Computed values

PtNi5 in #10
functional: MACE-MPA-0 (machine-learned potential)
volume of the conventional unit cell: 71.22 Å³
number of formula units Z: 1
volume per atom: 11.87 Å³